{"compound": "Sr2Pd2Au2As2BiSb", "space_group": "Imma", "method": "PBEsol", "volume of the unit cell (40 atoms) [Å³]": 915.8, "volume per atom [Å³]": 22.89}
{"compound": "ordered Sn0.5Ge0.5Se", "space_group": "Pm", "method": "PET-OMat-S (machine-learned potential)", "volume of the unit cell [Å³]": 106.3, "number of atoms in the cell": 4}
{"compound": "Sr4IrPd", "space_group": "C2/c", "method": "r2SCAN", "volume of the unit cell (Z = 4) [Å³]": 785.3}
{"compound": "HgS", "space_group": "R3m", "method": "r²SCAN+rVV10", "volume of the unit cell (hexagonal axes) [Å³]": 461.1, "number of atoms in the cell": 18}
{"compound": "hexagonal YSi2", "method": "PBEsol", "volume of the unit cell [Å³]": 55.80, "number of atoms in the cell": 3}
{"compound": "La4SnS3", "space_group": "I4/mmm", "method": "HSE06", "volume of the unit cell (16 atoms) [Å³]": 446.8, "volume per atom [Å³]": 27.93}
{"compound": "WMo2S5Te", "space_group": "Cm", "method": "rVV10", "volume of the unit cell (18 atoms) [Å³]": 361.1, "volume per atom [Å³]": 20.06}
{"compound": "Mg2Ru3O8", "space_group": "C2/m", "method": "PBEsol", "remark": "doubtful", "volume of the unit cell (Z = 2) [Å³]": 278.9}
{"compound": "PdAu4", "space_group": "C2/m", "method": "MACE-MPA-0 (machine-learned potential)", "volume of the unit cell (10 atoms) [Å³]": 174.5}
{"compound": "Mg2B", "space_group": "P-3m1", "method": "SevenNet-0 (machine-learned potential)", "volume of the unit cell [Å³]": 97.94, "number of formula units Z": 2}
{"compound": "ordered Mg0.8Zn0.2O", "space_group": "Immm", "method": "PBEsol", "volume of the unit cell (20 atoms) [Å³]": 188.3, "volume per atom [Å³]": 9.416}
{"compound": "MnAl10", "space_group": "Fd-3m", "method": "r2SCAN", "volume of the unit cell [Å³]": 2904, "number of atoms in the cell": 176}
{"compound": "Ti6C5N", "space_group": "C2/m", "method": "PBEsol", "volume of the unit cell (Z = 2) [Å³]": 235.1}
{"compound": "Ta3GaC", "space_group": "Cmcm", "method": "r2SCAN", "volume of the unit cell [Å³]": 291.6, "number of formula units Z": 4}
{"compound": "ErSnO", "space_group": "P4/nmm", "method": "MACE-MPA-0 (machine-learned potential)", "volume of the unit cell (Z = 2) [Å³]": 122.2}
{"compound": "TaNbO5", "space_group": "P1", "method": "PBE", "remark": "doubtful: the cell's symmetry or starting geometry may have kept it from a lower structure", "volume of the unit cell (7 atoms) [Å³]": 98.18}